First-principles data

Calculations on Zr<sub>2</sub>Ti intermetallic in I4/mmm with DFT-HSE06 yield a unit cell volume (6 atoms) of 126.2 Å³ and a volume per atom of 21.03 Å³.
With r2SCAN+rVV10, we obtain for samarium silver telluride (SmAgTe<sub>2</sub>) in Pnma a unit cell volume of 458.2 Å³ and a number of atoms in the cell of 16.
With DFT (LDA), we obtain for α-diplatinum silicide a unit cell volume of 90.87 Å³, a number of formula units Z of 2 and a volume per atom of 15.15 Å³.
Calculations on δ-Er2S3 in P21/m with optB88-vdW yield a unit cell volume (Z = 6) of 693.6 Å³ and a volume per atom of 23.12 Å³.
Calculations on Ag2Cu5 in R-3m with DFT-PBEsol yield a unit cell volume (hexagonal axes, Z = 3) of 273.8 Å³.
Calculations on Zr<sub>2</sub>Co<sub>2</sub>GeTe in R3m with DFT-r2SCAN yield a unit cell volume (hexagonal axes, 18 atoms) of 316.1 Å³.
Calculations on lanthanum gallium carbide (La<sub>3</sub>GaC) in Pm-3m with PBEsol+U yield a unit cell volume (Z = 1) of 132.9 Å³.
Calculations on SrFe2ZrO6 in Imm2 with DFT-PBEsol yield a unit cell volume (20 atoms) of 215.0 Å³.
With SG4, we obtain for niobium nickel telluride (NbNi<sub>3</sub>Te<sub>4</sub>) in P-43m a unit cell volume of 177.1 Å³, a number of formula units Z of 1 and a volume per atom of 22.14 Å³.
With DFT-HSE06, we obtain for CdInPS in R3m a unit cell volume (hexagonal axes, Z = 3) of 307.6 Å³ and a volume per atom of 25.63 Å³.
With DFT-PBE, we obtain for Nb<sub>2</sub>Ir<sub>2</sub>BeGa<sub>2</sub> intermetallic in P-4m2 a unit cell volume (Z = 1) of 111.6 Å³.
Calculations on Al<sub>4</sub>BAs<sub>3</sub>P<sub>2</sub> in R3m with DFT-PBEsol yield a unit cell volume (hexagonal axes) of 601.8 Å³ and a number of atoms in the cell of 30.
With PET-MAD-S 1.6 (machine-learned potential), we obtain for In in I4/mmm a unit cell volume (2 atoms) of 52.03 Å³ and a volume per atom of 26.01 Å³.
With r2SCAN+U, we obtain for titanium vanadium oxide (Ti<sub>2</sub>V<sub>2</sub>O<sub>7</sub>) in C2/m a unit cell volume of 266.6 Å³, a number of formula units Z of 2 and a volume per atom of 12.12 Å³.
Calculations on NiFe intermetallic in Pm-3m with EAM (force field) yield a unit cell volume (Z = 1) of 23.13 Å³ and a volume per atom of 11.56 Å³.
With DFT-PBE, we obtain for K<sub>2</sub>Ag<sub>2</sub>GeSe<sub>4</sub> in Fddd a unit cell volume (72 atoms) of 2102 Å³.
Calculations on gallium aluminum arsenide (GaAlAs<sub>2</sub>) in R-3m with PET-OMAD-S (machine-learned potential) yield a unit cell volume (hexagonal axes) of 221.1 Å³ and a number of formula units Z of 3.
With DFT-r2SCAN, we obtain for gadolinium nickel phosphide (GdNiP) in P6<sub>3</sub>/mmc a unit cell volume (Z = 2) of 103.3 Å³.
With r2SCAN+rVV10, we obtain for GeV<sub>2</sub>S<sub>4</sub> in Pm a unit cell volume of 128.7 Å³, a number of formula units Z of 1 and a volume per atom of 18.38 Å³.
With DFT-PBEsol, we obtain for Ga<sub>2</sub>AsSb in P2<sub>1</sub> a unit cell volume of 164.2 Å³ and a number of formula units Z of 2.
With DFT-r2SCAN, we obtain for ordered Cd<sub>0.5</sub>Zn<sub>0.5</sub>Se in P3m1 a unit cell volume (4 atoms) of 102.4 Å³.
Calculations on SrCaPd<sub>8</sub>Sn<sub>4</sub> intermetallic in I422 with SevenNet-0 (machine-learned potential) yield a unit cell volume of 572.7 Å³ and a number of formula units Z of 2.
Calculations on strontium silver titanium sulfide (SrAg<sub>2</sub>TiS<sub>4</sub>) in I222 with DFT-r2SCAN yield a unit cell volume of 365.9 Å³ and a number of formula units Z of 2.
Calculations on cesium strontium plutonium oxide (Cs<sub>2</sub>Sr<sub>2</sub>PuO<sub>6</sub>) in C2/m with DFT-r2SCAN yield a unit cell volume (Z = 2) of 469.5 Å³.